Computed values

Formula  Symmetry  System  lab value  Functional  Remark  Electron effective mass [m0]
C2HfSi  #156  -  -  DFT (LDA)  -  0.34
As2BGa  #160  -  -  DFT-PBEsol  doubtful: the gap is so narrow that the bands may be inverted  0.33
KLaSnSe3  Pnma  -  -  DFT (r2SCAN)  -  0.36
CdMgSe2  #122  -  -  revPBE  -  0.15
Ca2P2Zn  #139  -  -  TASK  -  0.47
InAlPAs  Pmm2  -1% biaxial strain in the (001) plane  -  DFT-PBEsol  doubtful  0.30
zinc-blende CdS  F-43m  -2.25% biaxial strain in the (111) plane, other dimensions held  unstrained CdS (phase not stated): electron mass 0.2 m_e (isotropic)  DFT-PBEsol  -  0.12
ZnO  F-43m  -2% biaxial strain in the (001) plane  unstrained ZnO (phase not stated): electron mass 0.27 m_e (4 K)  DFT-PBE  -  0.13
BAlP2  R3m  -  -  DFT-PBEsol  -  0.32
antiperovskite potassium auride oxide  -  (001) in-plane biaxial strain of -0.5%  -  PBEsol+D3  doubtful  0.30
BaGe3O9Sn  #188  (10-10) in-plane biaxial strain of +3.6%  -  DFT-PBEsol  -  0.37
NaCl-type sodium bromide  -  -  -  r2SCAN+D3(BJ)  -  0.33
B3O6Sb  #5  -  -  LAK  -  0.82
Zn2STe  P-4m2  +2.4% biaxial strain in the (001) plane  -  DFT-PBEsol  -  0.12
zinc-blende GaSb  F-43m  at 3 GPa  GaSb (F-43m) at ambient pressure: electron mass 0.042 m_e (averaged)  DFT-PBEsol  -  0.02
O3SnTi  #148  -  -  DFT (r2SCAN)  -  1.75
Al4As3P  #215  -  -  revPBE+D3(BJ)  -  0.30
Na3HI2  P4/mmm  -  -  PBE+D3(BJ)  -  0.63
O6Pb2SnZr  #25  -  -  vdW-DF-cx  -  0.37
cubic lithium sulfide  -  -  -  DFT (r2SCAN)  -  0.40
Li8OSe3  #221  -  -  LAK  -  0.48
antifluorite Li2Se  Fm-3m  -  -  LDA+SOC  -  0.36
antifluorite potassium selenide  #225  -  -  PW91  -  0.32
Au2BaS2  #141  -  -  r2SCAN+rVV10  -  0.42